According to N12, Fe at the Ru position in RuCo2Ni [No. 187] (1 out of 9) (remark: doubtful: it includes the strain energy of another functional's geometry) has a substitutional energy of -0.33 eV.
At the rev-vdW-DF2 level, Y3CSb [No. 63] shows a crystallographic density Dx of 5.72 g/cm^3.
According to HSE06 with spin–orbit coupling, holes in SrLa4Al4TiO15 [Cmmm] has a thermoelectric power at 600 K and a carrier density of 1e+18 cm⁻³ of 783 uV/K, a thermoelectric power at 600 K and a carrier density of 1e+19 cm⁻³ of 584 uV/K, a thermoelectric power at 600 K and a carrier density of 1e+20 cm⁻³ of 387 uV/K and a thermoelectric power at 600 K and a carrier density of 1e+21 cm⁻³ of 195 uV/K.
At the r2SCAN+rVV10 level, CsNpPuCl6 [C2/c] shows an E_f of -2.36 eV atom⁻¹.
At the r2SCAN level, BaMg2Ag4Al [R-3m] shows a plasma frequency of 5.04 eV, a root mean square (RMS) electron velocity on the Fermi surface of 6.23 ×10⁵ m/s, a figure of merit ρ0λ of 13.9 ×10⁻¹⁶ Ω m², a ħω_p,min of 3.69 eV, a maximum plasma frequency of 5.59 eV and a resistivity × MFP along the best axis of 11.8 ×10⁻¹⁶ Ω m².
According to r2SCAN, cubic Tl2O3 has an average Tl Bader charge of 1.61 e and an average O Bader charge of -1.07 e.
According to r2SCAN, La12InGe5 [No. 71] has an occupation n_5d per La atom of 2.1, a barycentre of the filled part of the La 5d band referenced to the Fermi energy of -1.39 eV, an occupation n_4f per La atom of 0.1, a barycentre of the filled part of the La 4f band referenced to the Fermi energy of -1.14 eV, an occupation n_5s per In atom of 1.2 and a barycentre of the filled part of the In 5s band referenced to the Fermi energy of -5.15 eV.
According to r2SCAN+rVV10, 78TiO2·22HfO2 glass (remark: a learned potential made the glass) has an electronic contribution to the dielectric constant of 5.38 and a static dielectric constant (electronic + ionic) of 29.1.
At the r2SCAN with HSE06 band edges level, an O monovacancy in double perovskite Ba2ScTaO6 (remark: further charges may be stable) shows a photoluminescence linewidth at 300 K for recombination of a valence-band hole with the defect in charge state +1 of 0.59 eV.
According to r2SCAN+rVV10, a film of PdCoO2(01-12) (R-3m) on Y2SiO5(10-1) (C2/c) has a minimum distance across the interface d_min of 1.92 Å and an interface dipole potential of 0.28 eV.
At the r2SCAN+D3(BJ) level, HfSn2S6 [No. 164] (in the unit cell of HfSn2Se6) shows an average nearest-neighbor distance ⟨dNN⟩ of 2.603 Å and an average nearest-neighbor distance at the 3-coordinate S site of 2.603 Å.
At the r2SCAN level, VNiSb [P63/mmc] shows a modulus of rigidity (G) of 56 GPa and a Young's modulus (Y) of 148 GPa.
At the HSE06 level, Sc2V3O8 [P-1] shows a computed bandgap of 1.98 eV.
At the r2SCAN+rVV10 level, AgCu2SbTe4 [No. 121] shows a crystallographic density Dx of 6.20 g/cm^3, a signed distance to the hull of all other phases (positive above) of 43 meV per atom, an E_coh of 3.08 eV atom⁻¹ and a DOS(EF) of 0.12 per eV per atom.
At the r2SCAN level, Ba2PdCu2 [No. 12] shows an average QTAIM atomic volume of Ba of 29.8 Å^3, an average QTAIM atomic volume of Pd of 28.6 Å^3 and an average QTAIM atomic volume of Cu of 25.3 Å^3.
At the r2SCAN level, Nb5MoRu2 [No. 139] shows a Nb 4d partial density of states at the Fermi level per eV per Nb atom of 0.45, a Mo 4d partial density of states at the Fermi level per eV per Mo atom of 0.70 and a Ru 4d partial density of states at the Fermi level per eV per Ru atom of 0.42.
According to r2SCAN, NbPt2 [No. 71] has a total e–ph coupling constant of 0.43, a Σλ_ν/λ for the three lowest phonon branches (ν = 1–3) of 37 %, a superconducting Tc of 0.47 K, a superconducting critical temperature Tc (anisotropic calculation) of 0.66 K, a McMillan Tc of 0.53 K and a critical temperature Tc estimated with the Allen–Dynes equation of 0.54 K.
According to r2SCAN+rVV10 with HSE06 band edges, vanadium at the Al position in Ba2CaAl2P4 [No. 12] (at the defect's most favorable μ limit) has an energy of formation for net charge +2 with the electron chemical potential at the VBM of 0.40 eV, an energy of formation for net charge +1 with the electron chemical potential at the VBM of 0.40 eV, an energy of formation for net charge 0 with the electron chemical potential at the VBM of 0.76 eV, an energy of formation for net charge -1 with the electron chemical potential at the VBM of 1.85 eV and an energy of formation for net charge -2 with the electron chemical potential at the VBM of 3.45 eV.
According to PBEsol, Hg8S3Se4Te [No. 123] has a cell volume per atom of 22.6 A^3/atom.
According to r2SCAN+rVV10 with HSE06 band edges, H at an interstitial site in TiS3 [No. 11] (at the defect's most favorable μ limit) has an energy of formation for net charge +1 with the electron chemical potential at the VBM of 0.82 eV and an energy of formation for net charge 0 with the electron chemical potential at the VBM of 1.82 eV.
At the r2SCAN+rVV10 with HSE06 band edges level, the Mg2SiO4(101) (Pnma)/MoTe2(0001) (P6_3/mmc) heterojunction, fit 2 shows a valence band discontinuity ΔEv (positive if higher in Mg2SiO4) of -1.40 eV and a conduction band discontinuity ΔEc (positive if higher in Mg2SiO4) of 4.17 eV.
According to r2SCAN, Na3Gd(CO3)3 [No. 40] (at T = 300 K) has a volumetric specific heat at constant volume of 2.28 MJ/(m³ K).
At the r2SCAN+rVV10 level, SrCaCo4Ga4 [No. 22] (superlattice period 1 + 1) shows a cell volume per atom of 17.3 A^3/atom.
According to HSE06, Zn2BeS3 [Cmc21] has a computed bandgap of 4.07 eV.